First-principles data

r²SCAN predicts that Bi3B5O12 [Pnma, orthorhombic] (remark: or more) has an effective electron mass mn* in the direction of largest mass of 50 m₀.